First-principles data

r2SCAN predicts that Sr2(SO3)(SO4) (Cm) has a dimensionless Fröhlich coupling strength for electrons of 5.95, a hole Fröhlich coupling constant of 13.6 and an averaged LO-phonon energy ELO of 45 meV. r2SCAN gives Ge3Sb4O12 (I-43d) a dimensionless Fröhlich coupling strength for electrons of 3.73, an electron polaron binding energy of 230 meV, an electron polaron effective mass of 3.8 m0, a hole Fröhlich coupling constant of 4.70 and an Eb (hole polaron) of 294 meV. r2SCAN gives silver niobium oxide (Ag2Nb4O11) (No. 161) a dimensionless Fröhlich coupling strength for electrons of 3.28, an electron polaron binding energy of 237 meV and an averaged LO-phonon energy ELO of 70 meV. r2SCAN+rVV10 and r2SCAN predicts that Cs2O2 (Immm) has a dimensionless Fröhlich coupling strength for electrons of 2.86, an electron polaron binding energy of 99 meV, an electron polaron effective mass of 1.0 m0, a hole Fröhlich coupling constant of 4.85, an Eb (hole polaron) of 173 meV and a hole polaron effective mass of 6.4 m0. r2SCAN predicts that Sr6(BP4O16)(PO4) (I-4c2) has a dimensionless Fröhlich coupling strength for electrons of 4.44, an electron polaron binding energy of 190 meV, an electron polaron effective mass of 1.7 m0, a hole Fröhlich coupling constant of 25.3 and an averaged LO-phonon energy ELO of 40 meV. r2SCAN+rVV10 and r2SCAN gives SnGe7Te8 (R3m) a dimensionless Fröhlich coupling strength for electrons of 0.199, an electron polaron binding energy of 3.6 meV, an electron polaron effective mass of 0.20 m0, a hole Fröhlich coupling constant of 0.120, an Eb (hole polaron) of 2.2 meV and a hole polaron effective mass of 0.083 m0. r2SCAN predicts that scheelite-type ScVO4 (I41/a) has a dimensionless Fröhlich coupling strength for electrons of 3.83, an electron polaron binding energy of 314 meV, a hole Fröhlich coupling constant of 3.18 and an Eb (hole polaron) of 257 meV. r2SCAN+rVV10 and r2SCAN gives magnesium indium sulfide (Mg3In2S6) (No. 146) a dimensionless Fröhlich coupling strength for electrons of 1.07, an electron polaron binding energy of 37 meV, an electron polaron effective mass of 0.34 m0, a hole Fröhlich coupling constant of 2.65, an Eb (hole polaron) of 100 meV and an averaged LO-phonon energy ELO of 35 meV. r2SCAN gives half-Heusler LiAlSi a dimensionless Fröhlich coupling strength for electrons of 0.132, an electron polaron binding energy of 6.9 meV, an electron polaron effective mass of 0.27 m0, a hole Fröhlich coupling constant of 0.140, an Eb (hole polaron) of 7.3 meV and a hole polaron effective mass of 0.27 m0. r2SCAN+rVV10 and r2SCAN gives In2Te2S (No. 109) a dimensionless Fröhlich coupling strength for electrons of 0.794, an electron polaron binding energy of 15 meV, an electron polaron effective mass of 0.27 m0, a hole Fröhlich coupling constant of 1.24, an Eb (hole polaron) of 24 meV and a hole polaron effective mass of 0.64 m0. r2SCAN predicts that copper molybdenum oxide (Cu4Mo5O17) (No. 2) has a dimensionless Fröhlich coupling strength for electrons of 1.80, an electron polaron binding energy of 91 meV and an averaged LO-phonon energy ELO of 50 meV. r2SCAN predicts that indium gallium fluoride (InGa2F9) (No. 150) has a dimensionless Fröhlich coupling strength for electrons of 3.29, an electron polaron binding energy of 183 meV, an electron polaron effective mass of 1.1 m0, a hole Fröhlich coupling constant of 10.4 and an averaged LO-phonon energy ELO of 53 meV. r2SCAN gives LuP3O9 (No. 9) a dimensionless Fröhlich coupling strength for electrons of 2.54, an electron polaron binding energy of 178 meV, an electron polaron effective mass of 0.89 m0 and an averaged LO-phonon energy ELO of 68 meV. r2SCAN predicts that SrMg2Al2N4 (Cm) has a dimensionless Fröhlich coupling strength for electrons of 1.17, an electron polaron binding energy of 73 meV, an electron polaron effective mass of 0.38 m0, a hole Fröhlich coupling constant of 2.40, an Eb (hole polaron) of 152 meV and a hole polaron effective mass of 2.0 m0. r2SCAN+rVV10 and r2SCAN predicts that I-Cu2WSe4 has a dimensionless Fröhlich coupling strength for electrons of 0.161, an electron polaron binding energy of 4.5 meV, an electron polaron effective mass of 1.3 m0, a hole Fröhlich coupling constant of 0.122, an Eb (hole polaron) of 3.4 meV and a hole polaron effective mass of 0.81 m0. r2SCAN gives SrGe6N8 (Imm2) a dimensionless Fröhlich coupling strength for electrons of 2.92, an electron polaron binding energy of 118 meV, an electron polaron effective mass of 1.8 m0, a hole Fröhlich coupling constant of 4.02, an Eb (hole polaron) of 167 meV and an averaged LO-phonon energy ELO of 39 meV. r2SCAN predicts that MgZnCo4S8 (F-43m) has a dimensionless Fröhlich coupling strength for electrons of 0.145, an electron polaron binding energy of 4.7 meV, an electron polaron effective mass of 0.82 m0, a hole Fröhlich coupling constant of 0.257, an Eb (hole polaron) of 8.3 meV and a hole polaron effective mass of 2.4 m0. r2SCAN predicts that Ba3SrTa2O9 (P63/m) has a dimensionless Fröhlich coupling strength for electrons of 4.88, an electron polaron binding energy of 254 meV, an electron polaron effective mass of 6.2 m0 and an averaged LO-phonon energy ELO of 48 meV. r2SCAN+rVV10 and r2SCAN gives full-Heusler Ba2AuSb a dimensionless Fröhlich coupling strength for electrons of 0.399, an electron polaron binding energy of 6.0 meV, an electron polaron effective mass of 0.20 m0 and an averaged LO-phonon energy ELO of 15 meV. r2SCAN gives SrAl2(PO4)2F2 (No. 19) a dimensionless Fröhlich coupling strength for electrons of 3.61, an electron polaron binding energy of 217 meV, an electron polaron effective mass of 1.4 m0, a hole Fröhlich coupling constant of 12.8 and an averaged LO-phonon energy ELO of 57 meV. r2SCAN+rVV10 and r2SCAN gives ScPSe2S2 (No. 2) a dimensionless Fröhlich coupling strength for electrons of 1.20, an electron polaron binding energy of 42 meV, an electron polaron effective mass of 1.5 m0, a hole Fröhlich coupling constant of 1.65, an Eb (hole polaron) of 59 meV and a hole polaron effective mass of 3.0 m0. r2SCAN gives NaY(BH4)4 (C2221) a dimensionless Fröhlich coupling strength for electrons of 7.11 and an averaged LO-phonon energy ELO of 26 meV. r2SCAN+rVV10 and r2SCAN predicts that Ag2SiTe3 (No. 36) has a dimensionless Fröhlich coupling strength for electrons of 0.145, an electron polaron binding energy of 3.2 meV, an electron polaron effective mass of 0.13 m0, a hole Fröhlich coupling constant of 0.278, an Eb (hole polaron) of 6.2 meV and a hole polaron effective mass of 0.53 m0. r2SCAN gives Sc2Se2S (Immm) a dimensionless Fröhlich coupling strength for electrons of 0.960, an electron polaron binding energy of 39 meV, an electron polaron effective mass of 0.57 m0, a hole Fröhlich coupling constant of 0.810, an Eb (hole polaron) of 33 meV and a hole polaron effective mass of 0.40 m0. r2SCAN gives Ca4SiN4 (P21/c) a dimensionless Fröhlich coupling strength for electrons of 1.39, an electron polaron binding energy of 88 meV, an electron polaron effective mass of 0.70 m0, a hole Fröhlich coupling constant of 3.83, an Eb (hole polaron) of 255 meV and an averaged LO-phonon energy ELO of 62 meV. r2SCAN gives lead zirconium titanium oxide (Pb3Zr2TiO9) (No. 156) a dimensionless Fröhlich coupling strength for electrons of 3.71, an electron polaron binding energy of 232 meV, an electron polaron effective mass of 5.7 m0, a hole Fröhlich coupling constant of 2.45, an Eb (hole polaron) of 150 meV and a hole polaron effective mass of 1.5 m0. r2SCAN+rVV10 and r2SCAN predicts that artroeite (PbAl(OH)2F3) has a dimensionless Fröhlich coupling strength for electrons of 4.68, an electron polaron binding energy of 230 meV, an electron polaron effective mass of 3.4 m0, a hole Fröhlich coupling constant of 9.97 and an averaged LO-phonon energy ELO of 46 meV. r2SCAN predicts that pyrochlore Lu2Ge2O7 has a dimensionless Fröhlich coupling strength for electrons of 1.60, an electron polaron binding energy of 110 meV, an electron polaron effective mass of 0.45 m0 and an averaged LO-phonon energy ELO of 67 meV. r2SCAN gives magnesium cadmium oxide (Mg2CdO3) (No. 9) a dimensionless Fröhlich coupling strength for electrons of 1.11, an electron polaron binding energy of 80 meV, an electron polaron effective mass of 0.39 m0, a hole Fröhlich coupling constant of 4.66, an Eb (hole polaron) of 356 meV and an averaged LO-phonon energy ELO of 71 meV. r2SCAN predicts that CaC2-type BaO2 has a dimensionless Fröhlich coupling strength for electrons of 3.14, an electron polaron binding energy of 142 meV, an electron polaron effective mass of 1.2 m0, a hole Fröhlich coupling constant of 7.47 and an averaged LO-phonon energy ELO of 43 meV. r2SCAN+rVV10 and r2SCAN predicts that MgSb2Se4 (No. 12) has a dimensionless Fröhlich coupling strength for electrons of 0.823, an electron polaron binding energy of 20 meV, an electron polaron effective mass of 0.29 m0, a hole Fröhlich coupling constant of 1.41, an Eb (hole polaron) of 35 meV and a hole polaron effective mass of 0.95 m0. r2SCAN+rVV10 and r2SCAN gives thallium fluoride (TlF) (No. 129) a dimensionless Fröhlich coupling strength for electrons of 2.39, an electron polaron binding energy of 76 meV, an electron polaron effective mass of 0.61 m0, a hole Fröhlich coupling constant of 5.86 and an averaged LO-phonon energy ELO of 31 meV.